Crystal & Space group & Case & Method & Result & expt. \\
\hline
BaAs2P & C2/m & - & MACE-MPA-0 (machine-learned potential) & lowest optical phonon at the zone centre (negative if imaginary) 52.07 cm⁻¹ & - \\
tungsten diarsenide & P6_3/mmc, #194 & - & HSE06 & lowest optical phonon at the zone centre (negative if imaginary) 54.37 cm⁻¹ & - \\
Z-phase CrTaN & P4/nmm, #129 & - & HSE06 & lowest optical phonon at the zone centre (negative if imaginary) 113.6 cm⁻¹ & - \\
Ge2S3Se & Pm, #6 & - & LDA & lowest optical phonon at the zone centre (negative if imaginary) 96.51 cm⁻¹ & - \\
PtPdIn & C2/m & - & MACE-MPA-0 (machine-learned potential) & lowest optical phonon at the zone centre (negative if imaginary) 57.48 cm⁻¹ & - \\
AlCo3 & Fm-3m, #225 & - & SevenNet-l3i5 (machine-learned potential) & lowest optical phonon at the zone centre (negative if imaginary) 183.7 cm⁻¹ & - \\
CaNiSn3 & I4mm & - & MACE-MPA-0 (machine-learned potential) & lowest optical phonon at the zone centre (negative if imaginary) 49.21 cm⁻¹ & - \\
Cd3Zn2Te5 & R3m & - & PET-MAD-S 1.6+D3(BJ) (machine-learned potential) & lowest optical phonon at the zone centre (negative if imaginary) 21.06 cm⁻¹; mean lattice thermal conductivity at 300 K 3.728 W/(m K); lattice thermal conductivity across the c axis at 300 K 4.138 W/(m K); mean lattice thermal conductivity at 300 K with a single isotope of each element 3.799 W/(m K) & - \\
NaK2H2F & Cm, #8 & +2.4% biaxial strain in the (001) plane & PBEsol & lowest optical phonon at the zone centre (negative if imaginary) -136.2 cm⁻¹; mean electronic relative permittivity 2.622; long-wavelength refractive index (mean over directions) 1.619 & - \\
BeSnSeTe & P6_3mc, #186 & - & BEEF-vdW & lowest optical phonon at the zone centre (negative if imaginary) 10.14 cm⁻¹ & - \\
Cd5SSe4 & I4/mmm, #139 & - & MACE-MPA-0 (machine-learned potential) & lowest optical phonon at the zone centre (negative if imaginary) 17.66 cm⁻¹ & - \\
Mo2S2SeTe & Cm & -2% biaxial strain in the (100) plane & r2SCAN+D3(BJ) & lowest optical phonon at the zone centre (negative if imaginary) 115.0 cm⁻¹ & - \\
CoTeI & Pmmn, #59 & at 3 GPa & r2SCAN+rVV10 & lowest optical phonon at the zone centre (negative if imaginary) 55.57 cm⁻¹ & - \\
scrutinyite (plumbic oxide) & - & +1.2% shear strain between [001] and [100] & PBEsol & lowest optical phonon at the zone centre (negative if imaginary) 77.66 cm⁻¹ & - \\
In2BaO2 & I4_1/amd, #141 & on the lattice of BaAu2O2 & MACE-MPA-0 (machine-learned potential) & lowest optical phonon at the zone centre (negative if imaginary) -193.7 cm⁻¹ & - \\
cotunnite hafnium(IV) oxide & Pnma, #62 & -2% uniaxial strain along [010] & PBEsol & lowest optical phonon at the zone centre (negative if imaginary) 88.59 cm⁻¹; mean electronic relative permittivity 5.792; long-wavelength refractive index (mean over directions) 2.406 & unstrained HfO2 (phase not stated): electronic permittivity = 4 (refractive index squared), refractive index = 1.95 (infrared) \\
Au4Ti & I4/m, #87 & +0.75% uniaxial strain along [100] & EAM (force field) & lowest optical phonon at the zone centre (negative if imaginary) 70.82 cm⁻¹ & - \\
carbon ditelluride & Pa-3, #205 & - & rVV10 & lowest optical phonon at the zone centre (negative if imaginary) 18.33 cm⁻¹ & - \\
Sn2InPtBa & Imm2, #44 & -1.6% biaxial strain in the (001) plane & PBEsol & lowest optical phonon at the zone centre (negative if imaginary) 50.55 cm⁻¹ & - \\
InTaMg2 & P4/mmm, #123 & - & PET-OMat-S (machine-learned potential) & lowest optical phonon at the zone centre (negative if imaginary) 128.2 cm⁻¹ & - \\
Al3In3NP5 & P3m1, #156 & at 4.5 GPa & GFN1-xTB (tight binding) & lowest optical phonon at the zone centre (negative if imaginary) 22.87 cm⁻¹ & - \\
RuMoHf2 & P4/mmm, #123 & - & LDA & lowest optical phonon at the zone centre (negative if imaginary) 108.2 cm⁻¹ & - \\
KLi2F3 & Immm & +1.6% biaxial strain in the (010) plane & HSE06 & lowest optical phonon at the zone centre (negative if imaginary) 119.1 cm⁻¹ & - \\
silicon(IV) sulfide & P3_221, #154 & at 1.5 GPa & PBEsol & lowest optical phonon at the zone centre (negative if imaginary) 64.85 cm⁻¹; mean electronic relative permittivity 6.542; long-wavelength refractive index (mean over directions) 2.558; birefringence (extraordinary less ordinary index) 0.175 & - \\
Mo2Sc4AsTe & Cmmm, #65 & - & HSE06 & lowest optical phonon at the zone centre (negative if imaginary) -151.5 cm⁻¹ & - \\
lithium tellurite & P321, #150 & - & r2SCAN & lowest optical phonon at the zone centre (negative if imaginary) -252.3 cm⁻¹; mean electronic relative permittivity 3.387; long-wavelength refractive index (mean over directions) 1.841; birefringence (extraordinary less ordinary index) -0.129 & - \\
ScAgCd2 & Fm-3m & +1.6% biaxial strain in the (111) plane & r2SCAN & lowest optical phonon at the zone centre (negative if imaginary) 92.19 cm⁻¹ & - \\
cubic Laves phase Cr2Ta & - & -1% uniaxial strain along [111] & PET-OMAD-S (machine-learned potential) & lowest optical phonon at the zone centre (negative if imaginary) 142.9 cm⁻¹ & - \\
ScCu4Cd & F-43m & -2.4% biaxial strain in the (110) plane & PBEsol & lowest optical phonon at the zone centre (negative if imaginary) 109.0 cm⁻¹ & - \\
orthorhombic barium metatitanate & - & +4.5% shear strain between [010] and [001] & PBEsol & lowest optical phonon at the zone centre (negative if imaginary) -81.16 cm⁻¹; mean electronic relative permittivity 6.077; long-wavelength refractive index (mean over directions) 2.465 & unstrained BaTiO3 (P4mm): electronic permittivity = 5.8 (square of refractive index); unstrained BaTiO3 (orthorhombic, Amm2): refractive index = 2.395 (at 589 nm, least principal value) \\
VPt & P4/mmm & - & optB86b-vdW & lowest optical phonon at the zone centre (negative if imaginary) 170.1 cm⁻¹ & - \\
zinc monosulfide & R3m, #160 & +3% biaxial strain in the (0001) plane & HSE06 & lowest optical phonon at the zone centre (negative if imaginary) 58.71 cm⁻¹ & - \\